Calculated properties

With DFT (PBE), we obtain for Si3C2Ge (C2) a unit-cell volume (24 atoms) of 329.2 Å³.